Computed values

r2SCAN predicts that CsCaYF$_{6}$ in F$\bar{4}$3m has a unit cell volume of 706.0 Å³ and a number of formula units Z of 4.

r2SCAN predicts that SrW4O12 in Im-3m has a unit cell volume (Z = 2) of 453.6 Å³.